First-principles data

According to r²SCAN, Cu4WO5 [#8] has a formation energy of -1.20 eV/atom.